DFT results

Cu$_{2}$ZnSnS$_{4}$ (space group Pmn2$_{1}$, no. 31) was studied in LDA, where its relative energy vs. the I$\bar{4}$ polymorph equals 9.76 meV atom⁻¹.